Formula	Symmetry	Method	Result
Al2SnI6	R3	rev-vdW-DF2	V/N 40.4 Å³/atom
CrTiSi3C5	P3m1	PBEsol+DMFT	largest persistent d-electron local moment in the paramagnet 1.802 μB; largest instantaneous d-electron local moment 2.424 μB
SrYNiTe3	C2/m, no. 12	r2SCAN+rVV10	avg. Bader charge (Sr) 1.48 e; avg. Bader charge (Y) 1.82 e; avg. Bader charge (Ni) 0.11 e; avg. Bader charge (Te) -1.14 e
Ba5Y8Zn4O21	I4/m, no. 87	r²SCAN	average QTAIM atomic volume of Ba 23.1 Å³; average QTAIM atomic volume of Y 12.1 Å³; average QTAIM atomic volume of Zn 9.5 Å³; average QTAIM atomic volume of O 13.8 Å³